MACE-MPA-0 (machine-learned potential) run on fluorite MgF2 finished: volume of the unit cell = 122.7 Å³, number of formula units Z = 4
DFT (PBE) run on NaBiSSe (I41md) finished: volume of the unit cell (Z = 4) = 408.6 Å³